Simulation summary

Q: What does HSE (33% exact exchange) defect energies with mass action give for Be-doped (10^17.5 cm⁻³) CuGaSe2 alloyed with 40% CuGaS2 and grown at 950 °C with an anion share of 1 and a Cu share of 0.8?
A: The log10 of the holes per cm³ is 19.36, the log10 of the compensating charge per cm³ is 17.27, the log10 of the solubility per cm³ is 20.42 and the supersaturation is -0.777 eV.

Q: What does HSE (25% exact exchange in Si, 33% in Ge) defect energies with mass action give for 10^20.48 cm⁻³ Ga-doped Ge–1 at.% Si grown at a temperature of 750 °C?
A: The log10 of the holes per cm³ is 20.48.

Task: estimate the VASP (PBEsol with hybrid band edges) result for GaP doped to 10^17.7 cm⁻³ with beryllium, grown at 700 °C in 10^−2 bar of hydrogen with the anion chemical potential a fraction 0.2 of the way from the anion-poor to the anion-rich limit, and subsequently annealed at 500 °C.
Answer: log10 of the holes per cm³ 17.63, acceptor level 0.0392 eV and supersaturation -0.397 eV

Task: estimate the VASP (PBEsol with hybrid band edges) result for a 4H-SiC crystal grown in hydrogen (10^0 bar, 1800 °C, anion share 0.8) with Al incorporated at 10^20.2 cm⁻³ (remark: hydrogen from H2 or its compound with the anion, whichever gives it the lower chemical potential).
Answer: log10 of the holes per cm³ 17.50 and supersaturation 0.281 eV

Task: estimate the VASP (PBEsol with hybrid band edges) result for CuGaSe2 grown at 950 °C (anion share 0.8, Cu share 1) with Mg at a doping level of 10^18 cm⁻³.
Answer: log10 of the holes per cm³ 18.67 and log10 of the compensating charge per cm³ 19.55

Q: What does HSE (25% exact exchange in Si, 33% in Ge) defect energies in mass action give for Si with 40% Ge, doped with 10^19.63 cm⁻³ Ga, grown at 900 °C?
A: The log10 of the holes per cm³ is 19.63 and the supersaturation is -0.256 eV.

Q: What does HSE06 defect energies with mass action give for WS2 doped to 10^20.23 cm⁻³ with tantalum, grown at 900 °C in 10^−3.5 bar of hydrogen with the anion chemical potential a fraction 0.3 of the way from the anion-poor to the anion-rich limit, and subsequently annealed at 425 °C (remark: hydrogen from H2 or its compound with the anion, whichever gives it the lower chemical potential)?
A: The log10 of the holes per cm³ is 19.30, the log10 of the solubility per cm³ is 20.61 and the supersaturation is -0.401 eV.

Q: What does our DFT code (r²SCAN) give for ZnTe with 20% MgTe, doped with 10^17.9 cm⁻³ P, grown at 850 °C with anion share 0.55?
A: The log10 of the holes per cm³ is 17.81, the log10 of the solubility per cm³ is 19.59 and the supersaturation is -0.720 eV.

Task: estimate the DFT code (r²SCAN) result for 400 °C-annealed ZnTe with a CdTe content of 10% and phosphorus doping of 10^17.05 cm⁻³ (growth conditions: 750 °C, anion share 0.4, 10^0 bar hydrogen).
Answer: log10 of the holes per cm³ 17.65, acceptor level 0.0452 eV and supersaturation -0.998 eV

Task: estimate the VASP (PBEsol) result for zinc-doped CuInS2 with a dopant concentration of 10^16 cm⁻³, annealed at 400 °C after growth at 950 °C, an anion share of 1, a copper share of 1 and a hydrogen partial pressure of 10^−2 bar (remark: hydrogen from H2 or its compound with the anion, whichever gives it the lower chemical potential).
Answer: log10 of the holes per cm³ 20.70, log10 of the compensating charge per cm³ 18.42, log10 of the solubility per cm³ 21.29 and supersaturation -1.32 eV

Task: estimate the VASP (PBEsol) result for AlSb with 33% GaSb, doped with 10^19.9 cm⁻³ Zn, grown at 520 °C with anion share 0.6.
Answer: log10 of the holes per cm³ 19.90, acceptor level 0.0238 eV, log10 of the compensating charge per cm³ 13.73 and supersaturation -0.200 eV

Q: What does our DFT code (r²SCAN) give for Ge with 45% Si, doped with 10^17.8 cm⁻³ Ga, grown at 600 °C with 10^−1 bar of hydrogen, annealed at 300 °C?
A: The log10 of the holes per cm³ is 17.72 and the supersaturation is -0.767 eV.

Q: What does VASP (PBEsol with hybrid band edges) give for GaSb containing 10^20.7 Mg atoms/cm³, grown at 700 °C and anion richness 0.79 (0 = anion-poor, 1 = anion-rich)?
A: The log10 of the holes per cm³ is 19.95, the acceptor level is 0.0102 eV and the log10 of the solubility per cm³ is 19.50.

Task: estimate the DFT code (r²SCAN) result for MoSe2 containing 10^20.6 Nb atoms/cm³, grown at 1100 °C and anion richness 0.75 (0 = anion-poor, 1 = anion-rich).
Answer: log10 of the holes per cm³ 20.60, acceptor level 0.0840 eV, log10 of the solubility per cm³ 21.01 and supersaturation -0.277 eV

Task: estimate the VASP (PBEsol) result for a 4H-SiC crystal grown in hydrogen (10^−1 bar, 1400 °C, anion share 0.5) with Al incorporated at 10^20.2 cm⁻³ and then heat-treated at 1200 °C (remark: hydrogen from H2 or its compound with the anion, whichever gives it the lower chemical potential).
Answer: log10 of the holes per cm³ 19.77, log10 of the compensating charge per cm³ 16.81, log10 of the solubility per cm³ 19.73 and supersaturation 0.324 eV

Q: What does VASP (PBEsol with hybrid band edges) give for CuI containing 10^15 Se atoms/cm³, grown at 290 °C and anion richness 0.85 (0 = anion-poor, 1 = anion-rich)?
A: The log10 of the holes per cm³ is 19.10 and the log10 of the compensating charge per cm³ is 17.45.